SrPb3 (Pm-3m, cubic) / DFT-HSE06 / unit-cell volume: 124.8 Å³ / number of atoms in the cell: 4 / volume per atom: 31.21 Å³
18R-zinc(II) sulfide / Stillinger-Weber (force field) / unit cell volume (hexagonal axes, 36 atoms): 710.9 Å³
ordered W0.5Mo0.5Se2 (C2/m, monoclinic) / GFN1-xTB (tight binding) / unit-cell volume: 463.8 Å³ / number of atoms in the cell: 24 / volume per atom: 19.33 Å³
Ca2SO (P4/mmm, tetragonal) / DFT-r2SCAN / unit cell volume (Z = 1): 76.15 Å³ / volume per atom: 19.04 Å³
Zr(SCN)2Cl2 (P-1, triclinic) / r2SCAN+D4 / volume of the conventional unit cell (9 atoms): 197.5 Å³
VTiCN (P2/m, monoclinic) / DFT-HSE06 / cell volume V (Z = 2): 72.28 Å³
BaSrSbVO6 (Pm, monoclinic) / revPBE / cell volume V (10 atoms): 180.1 Å³
YBiHf2O8 (Fmm2, orthorhombic) / DFT-r2SCAN / conventional cell volume (48 atoms): 577.9 Å³